First-principles data

FeCo2Pt in Fm-3m
functional: PBE
conventional cell volume (16 atoms): 202.5 Å³
volume per atom: 12.65 Å³

Al3Cu5 in P2/m
functional: SevenNet-0 (machine-learned potential)
conventional cell volume (Z = 1): 102.5 Å³

ZnCdSSe in R3m, rhombohedral
functional: MS2
conventional cell volume (hexagonal axes): 286.5 Å³
number of atoms in the cell: 12

Zn2MgO3 in P63mc, hexagonal
functional: PBE+D3
conventional cell volume: 145.7 Å³
number of formula units Z: 2
volume per atom: 12.15 Å³

InAlGaAs2P in Cm
functional: PET-OMAD-S (machine-learned potential)
conventional cell volume: 568.0 Å³
number of formula units Z: 4

HfZr3Sn2N2 in P3m1
functional: mBEEF
conventional cell volume: 134.5 Å³
number of formula units Z: 1

InZn3PAs2 in P-6m2, hexagonal
functional: PBEsol
conventional cell volume (7 atoms): 143.3 Å³

YKS2 in R-3m, rhombohedral
functional: r²SCAN+D3(BJ)-ATM
conventional cell volume (hexagonal axes, 12 atoms): 306.0 Å³

MoWSi2C4 in P3m1, trigonal
functional: PET-OMat-S (machine-learned potential)
conventional cell volume: 92.90 Å³
number of formula units Z: 1
volume per atom: 11.61 Å³

GaGdCl in P-3m1, trigonal
functional: r²SCAN+rVV10
conventional cell volume (6 atoms): 146.2 Å³

Al3ScN4 in Pmn21, orthorhombic
functional: r²SCAN
conventional cell volume: 180.5 Å³
number of formula units Z: 2
volume per atom: 11.28 Å³

MgPbSeTe in R3m, rhombohedral
functional: LDA
conventional cell volume (hexagonal axes): 312.7 Å³
number of formula units Z: 3
volume per atom: 26.06 Å³

SrGeCl6 in R-3m, rhombohedral
functional: PBEsol
conventional cell volume (hexagonal axes): 699.0 Å³
number of formula units Z: 3
volume per atom: 29.12 Å³

CoCdP2O7 in C2, monoclinic
functional: r²SCAN+U
conventional cell volume (Z = 2): 253.4 Å³

vacancy-ordered double perovskite WCs2Cl6
functional: r²SCAN
conventional cell volume (36 atoms): 1120 Å³

C6H8B2Te4 in P-1, triclinic
functional: rVV10
conventional cell volume (Z = 1): 323.2 Å³

Sc4Sb3Se in Cmmm, orthorhombic
functional: vdW-DF3-opt2
conventional cell volume: 378.9 Å³
number of formula units Z: 2

NbTiSSe3 in P3m1
functional: rVV10
conventional cell volume: 132.7 Å³
number of atoms in the cell: 6

TiNb2Os3 in P2/m
functional: r²SCAN
conventional cell volume (6 atoms): 93.36 Å³

Fe2O3 in Imm2
functional: r²SCAN+U
conventional cell volume: 883.2 Å³
number of formula units Z: 16

Ti31TmC32 in Cm, monoclinic
functional: r²SCAN
conventional cell volume (Z = 2): 1339 Å³
volume per atom: 10.46 Å³

NiCu3V4 in Fmm2, orthorhombic
functional: PBEsol
conventional cell volume (Z = 4): 380.2 Å³
volume per atom: 11.88 Å³

Ga2InMn9 in P-62m, hexagonal
functional: PET-OMat-S (machine-learned potential)
conventional cell volume: 152.2 Å³
number of formula units Z: 1

Zn2CaH3O3F3 in Cm, monoclinic
functional: r²SCAN
conventional cell volume: 263.9 Å³
number of atoms in the cell: 24